{"compound": "La₃MgIr₂", "space_group": "Ibam", "system": "La 3d core level, reference: fcc lanthanum, in space group 225", "method": "r2SCAN", "core-level shift in the initial-state approximation [eV]": -0.52}